vdW-DF-C09 gives MoRh2Pt [Pmm2, no. 25] a unit cell volume of 57.35 Å³ and a number of atoms in the cell of 4.
r2SCAN+U gives MgVO2 [I4_1/amd, no. 141] a conventional cell volume (16 atoms) of 155.5 Å³.
DFT-r2SCAN gives Sr2CuZnO4 [P4/mmm, no. 123] a unit cell volume of 107.7 Å³ and a number of atoms in the cell of 8.
r2SCAN+D4 gives 1T-TiS2 a volume of the conventional unit cell (3 atoms) of 58.44 Å³.
PBE+U predicts that orthorhombic NdFeO3 has a unit cell volume of 245.4 Å³, a number of formula units Z of 4 and a volume per atom of 12.27 Å³.
DFT-r2SCAN gives ZnCdAs4 [P2/m, no. 10] a unit cell volume of 123.3 Å³ and a number of atoms in the cell of 6.
HSEsol predicts that Cs4Sb2I3Cl9 [P4/nmm] has a cell volume V of 1281 Å³, a number of formula units Z of 2 and a volume per atom of 35.58 Å³.
PET-OMAD-S (machine-learned potential) gives AgGe2P3 [Imm2, no. 44] a cell volume V of 247.2 Å³ and a number of formula units Z of 2.